First-principles data

r2SCAN with HSE06 band edges run on BaSr4Au2O8 (I4/mmm), Ba on Sr's site, in the growth that favours it most finished: defect formation enthalpy with the Fermi energy at midgap = 0.38 eV
r2SCAN+rVV10 with HSE06 band edges run on InAlTe₃ (Cc, monoclinic), V_Te, 4a site (0.39, 0.43, 0.65), most favorable growth conditions for the defect (remark: further charges may be stable) finished: defect formation enthalpy with the Fermi energy at midgap = 1.07 eV
r2SCAN+rVV10 with HSE06 band edges run on 1T-ZrS₂, F_S, under the most favorable growth conditions for the defect (remark: further charges may be stable) finished: defect formation enthalpy with the Fermi energy at midgap = 0.32 eV
r2SCAN with HSE06 band edges run on In2(CN2)3 (R-3c), Zr on In's site, in equilibrium with the phases into which the crystal would decompose (remark: further charges may be stable) finished: defect formation enthalpy with the Fermi energy at midgap = -0.06 eV
r2SCAN+rVV10 with HSE06 band edges run on 2H-SnS2 (P-3m1), Cl on S's site, in the growth that favours it most (remark: further charges may be stable) finished: defect formation enthalpy with the Fermi energy at midgap = 0.01 eV
r2SCAN+rVV10 with HSE06 band edges run on In₂GeSe (I4̄2d, tetragonal), Ge_Se, under the most favorable growth conditions for the defect finished: defect formation enthalpy with the Fermi energy at midgap = 1.48 eV
r2SCAN with HSE06 band edges run on Ca2LaNbO6 (Pc), La on Ca's site, site 2a at 0 0.19 0, in the growth that favours it most (remark: further charges may be stable) finished: defect formation enthalpy with the Fermi energy at midgap = -1.47 eV
r2SCAN+rVV10 with HSE06 band edges run on BaSe₃ (P4̄2₁m, tetragonal), O_Se, Wyckoff 4e, fractional coordinates (0.19, 0.69, 0.48), defect formation energy minimized over allowed chemical potentials finished: defect formation enthalpy with the Fermi energy at midgap = 1.18 eV